Simulation summary

Compound & Symmetry & Theory & Remark & Magnetic moment [μB/atom] \\
\hline
CaIrSi3 & I4mm & r2SCAN meta-GGA & - & 0.00 \\
Dy$_{3}$Pd$_{2}$Ga$_{9}$ & Immm, orthorhombic & r2SCAN meta-GGA & 4f moments left out & 0.00 \\